Within isotropic Eliashberg theory in r2SCAN, ScZrRu2 [Fm-3m] is found to have a superconducting temperature by isotropic Eliashberg theory in r2SCAN, with any correction for spin-orbit coupling of 0.0 K.